rhombohedral CsAsCl₆ (space group R3̄m) by r2SCAN -> unit cell volume (hexagonal axes, 24 atoms) 738.5 Å³
orthorhombic Mg₄Te₃Se (space group Pmn2₁) by r2SCAN -> unit cell volume 508.3 Å³, number of formula units Z 2, volume per atom 31.77 Å³
orthorhombic CaScZn₄ (space group Pmmm) by LDA -> unit cell volume (6 atoms) 104.5 Å³, volume per atom 17.41 Å³
monoclinic Fr₄HgAs₂ (space group C2/m) by PBEsol (remark: doubtful: it relaxed to a cell whose proportions differ from the given one's by over 8%) -> unit cell volume (14 atoms) 664.6 Å³
monoclinic Ta₃Nb₂VAsP₅ (space group Cm) by PBEsol -> unit cell volume (24 atoms) 368.5 Å³
tetragonal BeHg₃S₄ (space group I4̄2m) by PBEsol -> unit cell volume 351.4 Å³, number of atoms in the cell 16
tetragonal Ca₆AgGa₂ (space group P4₂/mnm) by r2SCAN -> unit cell volume (Z = 2) 529.0 Å³
monoclinic BaScBi₂ (space group C2/m) by r2SCAN+rVV10 -> unit cell volume 571.0 Å³, number of formula units Z 4
Ba2BiTaO6 (space group R-3) by PBEsol -> unit cell volume (hexagonal axes, 30 atoms) 468.8 Å³
KNiPtGe2 (space group F222) by r2SCAN -> unit cell volume (20 atoms) 431.2 Å³
trigonal CaPbTeO₆ (space group P312) by r2SCAN -> unit cell volume (Z = 1) 126.4 Å³, volume per atom 14.04 Å³
rock-salt KBr (space group Fm-3m) by PET-MAD-S 1.6 (machine-learned potential) -> unit cell volume 289.1 Å³, number of formula units Z 4
monoclinic Ba₄PC (space group P2/m) by MACE-MPA-0 (machine-learned potential) -> unit cell volume 271.7 Å³, number of atoms in the cell 6
orthorhombic IrPtRh₄Ni₂Al₈ (space group Imm2) by PBEsol -> unit cell volume (Z = 2) 420.8 Å³
Y4BSe3 (space group Cmmm) by r2SCAN -> unit cell volume 369.6 Å³, number of atoms in the cell 16
rhombohedral CdZnSeTe (space group R3m) by vdW-DF-C09 -> unit cell volume (hexagonal axes) 347.5 Å³, number of formula units Z 3